Computed values

## C₈H₁₉ClGaN (#2)
r2SCAN+rVV10 results
splitting of the top two valence bands: 0.61 eV

## rhombohedral KIO₃
r2SCAN meta-GGA results
splitting of the top two valence bands: 0.85 eV

## C₁₄H₁₈N₄Se₂ (#2)
r2SCAN+rVV10 results
splitting of the top two valence bands: 0.00 eV

## NaLi₂AsO₄ (#31)
r2SCAN meta-GGA results
splitting of the top two valence bands: 0.00 eV

## La₃Si₂O₈F (#15)
r2SCAN meta-GGA results
splitting of the top two valence bands: 0.00 eV

## rubidium potassium gold oxide (Rb₂KAuO₂) (#58)
r2SCAN+rVV10 results
splitting of the top two valence bands: 0.00 eV

## cesium iridium zinc hydride (CsIrZnH₆) (#149)
r2SCAN meta-GGA results
splitting of the top two valence bands: 0.00 eV

## silver iridium fluoride (Ag₂IrF₇) (#15)
r2SCAN meta-GGA results
splitting of the top two valence bands: 0.00 eV